| compound | space group | case | theory | remark | result | lab value |
|---|---|---|---|---|---|---|
| Ba₂TaN₃ | C2/c, No. 15 | - | hybrid DFT (HSE06) | - | calculated direct band gap 3.01 eV; calculated electronic band gap Eg with SOC included 2.99 eV | - |
| Rh₄Pt | Immm, No. 71 | - | DFT (r2SCAN) | metallic, and in good metals electrons carry most of the heat | bulk/shear modulus ratio 1.91; longitudinal sound velocity 5.77 km s⁻¹; transverse speed of sound 3.20 km s⁻¹; mean sound speed 3.57 km s⁻¹; Debye temperature 440 K; κph,min 1.2 W/(m·K) | - |
| La₂YbH₈ | Immm, No. 71 | - | DFT (r2SCAN) | - | minimum ytterbium–hydrogen bond distance d_min 2.22 Å; H–H nearest-neighbor distance 2.34 Å; minimum lanthanum–hydrogen bond distance d_min 2.38 Å | - |
| (011̄11)-oriented rhombohedral bismuth telluride surface | - | Te (out of BiTe) termination above Bi (out of BiTe) and Te | r2SCAN+rVV10 | - | occupied surface-state energy relative to the VBM 0.11 eV; mean tensile surface stress (τ11 + τ22)/2 0.1 N/m | - |
| lutetia | R3̄c, No. 167 | - | hybrid DFT (HSE06) | - | calculated direct band gap 5.90 eV; calculated electronic band gap Eg with SOC included 5.86 eV; calculated lowest direct bandgap including spin-orbit interaction 5.86 eV | Lu2O3 (Ia-3): band gap 5.5 eV; Lu2O3 (cubic, Ia-3): band gap 5.8 eV |
| Sc₈Ni₂Ru | C2/m, No. 12 | - | DFT (r2SCAN) | - | Ni-site Vzz -2.87 ×10²¹ V/m²; asymmetry parameter η of the Ni EFG tensor 0.92; magnitude of CQ(Ni) 11.2 MHz; highest NQR transition frequency for Ni 6.37 MHz; Ru-site Vzz 4.83 ×10²¹ V/m²; asymmetry parameter η of the Ru EFG tensor 0.27 | - |
| Ag₂ZnSnS₄(103)/AgAlS₂(103) | - | - | r2SCAN+rVV10 | - | work of separation W_sep 1.48 J/m^2; minimum interfacial distance 2.24 Å; interface dipole barrier -0.978 eV | - |
| Na₂AgNbSe₄ | I4̄2m, No. 121 | - | DFT (r2SCAN) | - | avg. Bader charge (Na) 0.87 e; avg. Bader charge (Ag) 0.31 e; avg. Bader charge (Nb) 1.70 e; avg. Bader charge (Se) -0.94 e | - |
| KFe3(SeO4)2(OH)6 | R-3m | - | r2SCAN+U | - | shear modulus 38.3 GPa; elastic modulus 92.9 GPa; Poisson's ratio 0.21; density ρ 3.54 g cm⁻³; bulk modulus of elasticity 48.7 GPa; A^U 0.67 | - |
| Co₆Ge₂B | Amm2, No. 38 | - | DFT (r2SCAN) | - | electronic DOS at the Fermi energy 0.58 per eV per atom | - |
| TaCuSi | Imma | - | DFT (r2SCAN) | - | ħω_p (intraband, unscreened) 2.67 eV; minimum principal-axis bare plasma energy ħω_p,min 2.48 eV; lowest-energy plasmon 20.10 eV; solar absorptance of an opaque sample 45 %; visible transmittance T_vis at a film thickness of 10 nm 20 %; width of the energy range where the principal components of Re ε differ in sign 0.00 eV | - |
| YRu₂Ge₂ | I4/mmm, No. 139 | - | DFT (r2SCAN) | - | intraband plasma frequency Ωp 4.3 eV; square root of the mean-square Fermi velocity 0.56 ×10⁶ m/s; N(EF) for both spins 0.40 per eV per atom; electron–phonon coupling constant λ 0.30; transport electron-phonon coupling constant 0.32; phonon energy ħω where cumulative λtr(ω) reaches λtr/2 14 meV | - |
| L12 scandium trialuminide | - | p-type conduction | HSE06 with spin–orbit coupling | - | peak thermoelectric power factor per relaxation time at room temperature 0.036 ×10¹⁰ W/(m K² s); peak thermoelectric power factor per relaxation time at 600 K 0.24 ×10¹⁰ W/(m K² s); peak thermoelectric power factor per relaxation time at 900 K 0.44 ×10¹⁰ W/(m K² s) | - |
| La6Pd5Ag | Immm | - | DFT (r2SCAN) | - | electronic DOS at the Fermi energy 0.85 per eV per atom | - |
| Mg5Zr | P4/mmm | - | DFT (r2SCAN) | - | colour parameter L* 92; a* value -1; b* 1; chroma C* 1 | - |
| monoclinic silver orthovanadate | - | - | r2SCAN with spin–orbit coupling | The undoped crystal's own electrons and holes change the coefficient by 10 μV/K or more up to 10¹⁸ per cm³ at 900 K, and the second set's often at heavier doping and lower temperature too. Those values hang on the gap, and on giving electrons and holes the same relaxation time. r2SCAN usually makes a gap too narrow. HSE06 gives these bands a gap of 2.03 eV | intrinsic σ/τ along the most conductive axis at 600 K 0.00028 ×10¹⁸ per Ω m s; intrinsic σ/τ along the most conductive axis at 900 K 0.019 ×10¹⁸ per Ω m s; undoped conductivity-to-relaxation-time ratio in the second most conductive principal direction at 600 K 9.9e-05 ×10¹⁸ per Ω m s; undoped conductivity-to-relaxation-time ratio in the second most conductive principal direction at 900 K 0.0070 ×10¹⁸ per Ω m s; lowest principal conductivity over scattering time at 600 K without doping 8e-05 ×10¹⁸ per Ω m s; lowest principal conductivity over scattering time at 900 K without doping 0.0058 ×10¹⁸ per Ω m s | - |
| FeSn(BO₃)₂ | P1̄, No. 2 | evaluated at temperature T = 600 K | r2SCAN+U | - | lattice thermal conductivity κL in the a direction 7.5 W/(m·K); lattice thermal conductivity along the b axis 7.1 W/(m·K); κL,c 5.2 W/(m·K) | - |
| Ba₂Ag₃Ga₄Sn | P4̄m2, No. 115 | - | DFT (r2SCAN) | - | shear modulus 24.3 GPa; elastic modulus 63.4 GPa; Poisson's ratio 0.31; density ρ 6.90 g cm⁻³; bulk modulus of elasticity 54.5 GPa; A^U 0.43 | - |
| CaPt₃O₆ | Cmmm, No. 65 | - | DFT (r2SCAN) | - | bulk/shear modulus ratio 2.85; longitudinal sound velocity 5.49 km s⁻¹; transverse speed of sound 2.69 km s⁻¹; mean sound speed 3.02 km s⁻¹; Debye temperature 394 K; κph,min 1.2 W/(m·K) | - |
| C₁₀H₂₀CuN₂O₆ | P2₁/c, No. 14 | - | r2SCAN+rVV10 | - | atomic volume 8.9 Å³ per atom | - |
| Ca2MoO4 | Pbca | at 600 K | r2SCAN+U | - | cubic anharmonic force as a percentage of the harmonic force at classical thermal displacements 23; percentage contribution of four-phonon processes to the scattering of heat-carrying phonons 9; percentage contribution of tunneling to thermal conductivity 26 | - |
| (100)-oriented Sr₂P₄O₁₂·6H₂O surface | P1̄, No. 2 | OH₂ (out of PO₃H₂) termination above Sr, O, 2 O, PO₂ (out of PO₃H₂) and H, from the bulk band edges | hybrid DFT (HSE06) | - | conduction band minimum below the vacuum level 0.72 eV | - |
| Ca2NiPdZn | Imm2 | - | DFT (r2SCAN) | - | ΔHf -0.45 eV atom⁻¹ | - |
| V₂Cu₃Sb₄ | P6₃/mmc, No. 194 | spin polarisation off | DFT (r2SCAN) | - | shear modulus 54.5 GPa; elastic modulus 141 GPa | - |
| EuAgAl₃ | I4mm, No. 107 | - | PET-OMat-S (machine-learned potential) | - | C44 41.92 GPa; Poisson's ratio (Voigt–Reuss–Hill average) 0.275; vL (polycrystal) 4.459 km s⁻¹; transverse acoustic velocity vT in polycrystalline form 2.486 km s⁻¹; Debye temperature from elastic constants 297.8 K | - |
| Ca6CrN5 | P63/mcm | - | DFT (r2SCAN) | - | energy above the ground-state hull 18 meV/atom; E_coh per atom 4.36 eV atom⁻¹; density ρ 2.93 g cm⁻³ | - |
| ZnIn₂Se₂S₂ | P1, No. 1 | substitutional N impurity at the S site, crystallographic site 1a located at 0.35, 0.37, 0.25 | r2SCAN+rVV10 with HSE06 band edges | - | spectral width of the emission at room temperature (e⁻ capture, initial q = 0) 0.38 eV | - |
| La₂Hf₂O₇(110)/Si(110) | - | - | r2SCAN+rVV10 with HSE06 band edges | - | VBO (La₂Hf₂O₇ − Si) -3.13 eV; CBO (La₂Hf₂O₇ − Si) 1.65 eV | the interface of Si with La2Hf2O7: valence band offset 2.4 eV (Si's edge is the higher, film, internal photoemission), conduction band offset 2.1 eV (La2Hf2O7's edge is the higher, film, internal photoemission) |
| BaLaAgTe3 | P21/m | - | r2SCAN+rVV10 shifted to the HSE06 gap | - | refractive index n at 34° from [100] (λ = 589 nm) 3.03; n(589 nm) at 48° from c 3.10; n (E ∥ b, λ = 589 nm) 3.13 | - |
| Al3Cu4 | I4/mmm | +0.5% uniaxial strain along [001] | DFT (r2SCAN) | - | cell parameter a 3.094 Å; c lattice constant 18.72 Å; density ρ 6.209 g cm⁻³; average nearest-neighbor distance 2.520 Å; shortest bond length from Al to its first coordination sphere 2.497 Å; longest Al–neighbour distance in the first coordination sphere 3.094 Å | unstrained Al3Cu4 (ζ): density 5.6 g/cm³ |
| PaCm₄O₁₀ | I4/mmm, No. 139 | - | DFT (r2SCAN) | - | minimum protactinium–oxygen bond distance d_min 2.30 Å; minimum Cm–O interatomic distance 2.31 Å | - |
| Rb₂PbPuBr₈ | P2/m, No. 10 | - | r2SCAN+U | - | average Bader volume of Rb 29.9 Å³; average Bader volume of Pb 26.8 Å³; average Bader volume of Pu 19.4 Å³; average Bader volume of Br 43.9 Å³ | - |